First-principles data

r2SCAN+U gives the potassium manganese oxide K2MnO4 [Pnma] a root-mean-square displacement of oxygen atoms along a at 298 K of 0.157 Å, an RMS atomic displacement (O, b axis, 298 K) of 0.177 Å and a square root of the c-axis mean-square displacement (MSD) of O at 298 K of 0.171 Å.
r²SCAN gives the potassium rhodium fluoride KRhF6 [R-3] a square root of the c-axis mean-square displacement (MSD) of K at 298 K of 0.158 Å, a r.m.s. amplitude of thermal vibration of K transverse to the c-axis at T = 298 K of 0.187 Å, a square root of the c-axis mean-square displacement (MSD) of Rh at 298 K of 0.131 Å, a r.m.s. amplitude of thermal vibration of Rh transverse to the c-axis at T = 298 K of 0.135 Å, a square root of the c-axis mean-square displacement (MSD) of F at 298 K of 0.196 Å and a r.m.s. amplitude of thermal vibration of F transverse to the c-axis at T = 298 K of 0.178 Å.
r²SCAN predicts that the barium holmium palladium oxide BaHo2PdO5 [P4/mbm] has a square root of the c-axis mean-square displacement (MSD) of O at 298 K of 0.083 Å and a r.m.s. amplitude of thermal vibration of O transverse to the c-axis at T = 298 K of 0.090 Å.
r2SCAN+rVV10 predicts that K3CuS2 [R-3c] has a square root of the c-axis mean-square displacement (MSD) of K at 298 K of 0.165 Å, a r.m.s. amplitude of thermal vibration of K transverse to the c-axis at T = 298 K of 0.160 Å, a square root of the c-axis mean-square displacement (MSD) of Cu at 298 K of 0.128 Å, a r.m.s. amplitude of thermal vibration of Cu transverse to the c-axis at T = 298 K of 0.150 Å, a square root of the c-axis mean-square displacement (MSD) of S at 298 K of 0.128 Å and a r.m.s. amplitude of thermal vibration of S transverse to the c-axis at T = 298 K of 0.158 Å.
r²SCAN gives intermetallic NiCu2Zn [P4/mmm] a square root of the c-axis mean-square displacement (MSD) of Ni at 298 K of 0.074 Å, a r.m.s. amplitude of thermal vibration of Ni transverse to the c-axis at T = 298 K of 0.075 Å, a square root of the c-axis mean-square displacement (MSD) of Cu at 298 K of 0.076 Å, a r.m.s. amplitude of thermal vibration of Cu transverse to the c-axis at T = 298 K of 0.076 Å, a square root of the c-axis mean-square displacement (MSD) of Zn at 298 K of 0.074 Å and a r.m.s. amplitude of thermal vibration of Zn transverse to the c-axis at T = 298 K of 0.076 Å.
r2SCAN+U predicts that β-NiB4O7 has a root-mean-square displacement of nickel atoms along a at 298 K of 0.056 Å, an RMS atomic displacement (Ni, b axis, 298 K) of 0.067 Å, a square root of the c-axis mean-square displacement (MSD) of Ni at 298 K of 0.052 Å, a root-mean-square displacement of boron atoms along a at 298 K of 0.056 Å, an RMS atomic displacement (B, b axis, 298 K) of 0.057 Å and a square root of the c-axis mean-square displacement (MSD) of B at 298 K of 0.056 Å.
r²SCAN predicts that the barium rhodium phosphide BaRh2P2 [I4/mmm] has a square root of the c-axis mean-square displacement (MSD) of Ba at 298 K of 0.100 Å, a r.m.s. amplitude of thermal vibration of Ba transverse to the c-axis at T = 298 K of 0.104 Å, a square root of the c-axis mean-square displacement (MSD) of Rh at 298 K of 0.093 Å, a r.m.s. amplitude of thermal vibration of Rh transverse to the c-axis at T = 298 K of 0.063 Å, a square root of the c-axis mean-square displacement (MSD) of P at 298 K of 0.088 Å and a r.m.s. amplitude of thermal vibration of P transverse to the c-axis at T = 298 K of 0.077 Å.
r²SCAN gives the terbium molybdenum boride TbMoB4 [Pbam] a root-mean-square displacement of boron atoms along a at 298 K of 0.059 Å, an RMS atomic displacement (B, b axis, 298 K) of 0.058 Å and a square root of the c-axis mean-square displacement (MSD) of B at 298 K of 0.063 Å.
r²SCAN predicts that the gold gallium oxide AuGaO2 [P6_3/mmc] has a square root of the c-axis mean-square displacement (MSD) of Au at 298 K of 0.061 Å, a r.m.s. amplitude of thermal vibration of Au transverse to the c-axis at T = 298 K of 0.080 Å, a square root of the c-axis mean-square displacement (MSD) of Ga at 298 K of 0.072 Å, a r.m.s. amplitude of thermal vibration of Ga transverse to the c-axis at T = 298 K of 0.061 Å, a square root of the c-axis mean-square displacement (MSD) of O at 298 K of 0.066 Å and a r.m.s. amplitude of thermal vibration of O transverse to the c-axis at T = 298 K of 0.072 Å.
r²SCAN predicts that the sodium manganese sulfide Na6MnS4 [P6_3mc] has a square root of the c-axis mean-square displacement (MSD) of Na at 298 K of 0.155 Å, a r.m.s. amplitude of thermal vibration of Na transverse to the c-axis at T = 298 K of 0.149 Å, a square root of the c-axis mean-square displacement (MSD) of Mn at 298 K of 0.114 Å, a r.m.s. amplitude of thermal vibration of Mn transverse to the c-axis at T = 298 K of 0.109 Å, a square root of the c-axis mean-square displacement (MSD) of S at 298 K of 0.125 Å and a r.m.s. amplitude of thermal vibration of S transverse to the c-axis at T = 298 K of 0.122 Å.
r2SCAN+rVV10 predicts that Am4OBr6 [P6_3mc] has a square root of the c-axis mean-square displacement (MSD) of Am at 298 K of 0.128 Å, a r.m.s. amplitude of thermal vibration of Am transverse to the c-axis at T = 298 K of 0.124 Å, a square root of the c-axis mean-square displacement (MSD) of O at 298 K of 0.118 Å, a r.m.s. amplitude of thermal vibration of O transverse to the c-axis at T = 298 K of 0.109 Å, a square root of the c-axis mean-square displacement (MSD) of Br at 298 K of 0.137 Å and a r.m.s. amplitude of thermal vibration of Br transverse to the c-axis at T = 298 K of 0.130 Å.
r²SCAN predicts that K2Cu3P4O12F4 [P21/c] has a root-mean-square displacement of phosphorus atoms along a at 298 K of 0.098 Å, an RMS atomic displacement (P, b axis, 298 K) of 0.094 Å, a square root of the c-axis mean-square displacement (MSD) of P at 298 K of 0.098 Å, a root-mean-square displacement of oxygen atoms along a at 298 K of 0.127 Å, an RMS atomic displacement (O, b axis, 298 K) of 0.119 Å and a square root of the c-axis mean-square displacement (MSD) of O at 298 K of 0.128 Å.
r²SCAN gives KNd(SO4)2 [P-1] a root-mean-square displacement of sulfur atoms along a at 298 K of 0.087 Å, an RMS atomic displacement (S, b axis, 298 K) of 0.086 Å, a square root of the c-axis mean-square displacement (MSD) of S at 298 K of 0.098 Å, a root-mean-square displacement of oxygen atoms along a at 298 K of 0.118 Å, an RMS atomic displacement (O, b axis, 298 K) of 0.116 Å and a square root of the c-axis mean-square displacement (MSD) of O at 298 K of 0.127 Å.
r2SCAN+U gives MnTiTeO6 [P-31c] a square root of the c-axis mean-square displacement (MSD) of Mn at 298 K of 0.082 Å, a r.m.s. amplitude of thermal vibration of Mn transverse to the c-axis at T = 298 K of 0.088 Å, a square root of the c-axis mean-square displacement (MSD) of Ti at 298 K of 0.094 Å, a r.m.s. amplitude of thermal vibration of Ti transverse to the c-axis at T = 298 K of 0.065 Å, a square root of the c-axis mean-square displacement (MSD) of Te at 298 K of 0.069 Å and a r.m.s. amplitude of thermal vibration of Te transverse to the c-axis at T = 298 K of 0.059 Å.
r²SCAN gives YAgSeS [Cmm2] a root-mean-square displacement of silver atoms along a at 298 K of 0.130 Å, an RMS atomic displacement (Ag, b axis, 298 K) of 0.134 Å, a square root of the c-axis mean-square displacement (MSD) of Ag at 298 K of 0.194 Å, a root-mean-square displacement of yttrium atoms along a at 298 K of 0.098 Å, an RMS atomic displacement (Y, b axis, 298 K) of 0.095 Å and a square root of the c-axis mean-square displacement (MSD) of Y at 298 K of 0.093 Å.
r²SCAN predicts that Li4RhSbO6 [C2] has a root-mean-square displacement of lithium atoms along a at 298 K of 0.139 Å, an RMS atomic displacement (Li, b axis, 298 K) of 0.131 Å, a square root of the c-axis mean-square displacement (MSD) of Li at 298 K of 0.127 Å, a root-mean-square displacement of rhodium atoms along a at 298 K of 0.053 Å, an RMS atomic displacement (Rh, b axis, 298 K) of 0.055 Å and a square root of the c-axis mean-square displacement (MSD) of Rh at 298 K of 0.061 Å.
r²SCAN gives intermetallic MgZrPt2Bi2 [I-42d] a square root of the c-axis mean-square displacement (MSD) of Mg at 298 K of 0.100 Å, a r.m.s. amplitude of thermal vibration of Mg transverse to the c-axis at T = 298 K of 0.105 Å, a square root of the c-axis mean-square displacement (MSD) of Zr at 298 K of 0.071 Å, a r.m.s. amplitude of thermal vibration of Zr transverse to the c-axis at T = 298 K of 0.070 Å, a square root of the c-axis mean-square displacement (MSD) of Pt at 298 K of 0.079 Å and a r.m.s. amplitude of thermal vibration of Pt transverse to the c-axis at T = 298 K of 0.078 Å.
r2SCAN+U predicts that ZnInMoO4 [Imma] has a root-mean-square displacement of molybdenum atoms along a at 298 K of 0.061 Å, an RMS atomic displacement (Mo, b axis, 298 K) of 0.066 Å, a square root of the c-axis mean-square displacement (MSD) of Mo at 298 K of 0.058 Å, a root-mean-square displacement of oxygen atoms along a at 298 K of 0.075 Å, an RMS atomic displacement (O, b axis, 298 K) of 0.075 Å and a square root of the c-axis mean-square displacement (MSD) of O at 298 K of 0.072 Å.
r²SCAN gives the yttrium bismuth oxide YBiO3 [R-3] a square root of the c-axis mean-square displacement (MSD) of Y at 298 K of 0.086 Å, a r.m.s. amplitude of thermal vibration of Y transverse to the c-axis at T = 298 K of 0.071 Å, a square root of the c-axis mean-square displacement (MSD) of Bi at 298 K of 0.087 Å, a r.m.s. amplitude of thermal vibration of Bi transverse to the c-axis at T = 298 K of 0.086 Å, a square root of the c-axis mean-square displacement (MSD) of O at 298 K of 0.102 Å and a r.m.s. amplitude of thermal vibration of O transverse to the c-axis at T = 298 K of 0.097 Å.
r2SCAN+rVV10 predicts that intermetallic Rb4HgBi2 [R-3m] has a square root of the c-axis mean-square displacement (MSD) of Rb at 298 K of 0.230 Å, a r.m.s. amplitude of thermal vibration of Rb transverse to the c-axis at T = 298 K of 0.199 Å, a square root of the c-axis mean-square displacement (MSD) of Hg at 298 K of 0.172 Å, a r.m.s. amplitude of thermal vibration of Hg transverse to the c-axis at T = 298 K of 0.191 Å, a square root of the c-axis mean-square displacement (MSD) of Bi at 298 K of 0.171 Å and a r.m.s. amplitude of thermal vibration of Bi transverse to the c-axis at T = 298 K of 0.197 Å.
r²SCAN gives MgZn3Se4 [I-42m] a square root of the c-axis mean-square displacement (MSD) of Mg at 298 K of 0.115 Å, a r.m.s. amplitude of thermal vibration of Mg transverse to the c-axis at T = 298 K of 0.114 Å, a square root of the c-axis mean-square displacement (MSD) of Zn at 298 K of 0.114 Å, a r.m.s. amplitude of thermal vibration of Zn transverse to the c-axis at T = 298 K of 0.115 Å, a square root of the c-axis mean-square displacement (MSD) of Se at 298 K of 0.099 Å and a r.m.s. amplitude of thermal vibration of Se transverse to the c-axis at T = 298 K of 0.100 Å.
r2SCAN+rVV10 predicts that Ba2SnTe2S2 [P2_1/m] has a root-mean-square displacement of barium atoms along a at 298 K of 0.128 Å, an RMS atomic displacement (Ba, b axis, 298 K) of 0.128 Å, a square root of the c-axis mean-square displacement (MSD) of Ba at 298 K of 0.107 Å, a root-mean-square displacement of tin atoms along a at 298 K of 0.108 Å, an RMS atomic displacement (Sn, b axis, 298 K) of 0.114 Å and a square root of the c-axis mean-square displacement (MSD) of Sn at 298 K of 0.108 Å.
r²SCAN predicts that Ca2MgSbO6 [P2_1/c] has a root-mean-square displacement of calcium atoms along a at 298 K of 0.089 Å, an RMS atomic displacement (Ca, b axis, 298 K) of 0.085 Å, a square root of the c-axis mean-square displacement (MSD) of Ca at 298 K of 0.094 Å, a root-mean-square displacement of magnesium atoms along a at 298 K of 0.080 Å, an RMS atomic displacement (Mg, b axis, 298 K) of 0.078 Å and a square root of the c-axis mean-square displacement (MSD) of Mg at 298 K of 0.075 Å.
r²SCAN gives BaBiO(AsO4) [P-1] a root-mean-square displacement of barium atoms along a at 298 K of 0.099 Å, an RMS atomic displacement (Ba, b axis, 298 K) of 0.102 Å, a square root of the c-axis mean-square displacement (MSD) of Ba at 298 K of 0.113 Å, a root-mean-square displacement of bismuth atoms along a at 298 K of 0.100 Å, an RMS atomic displacement (Bi, b axis, 298 K) of 0.094 Å and a square root of the c-axis mean-square displacement (MSD) of Bi at 298 K of 0.097 Å.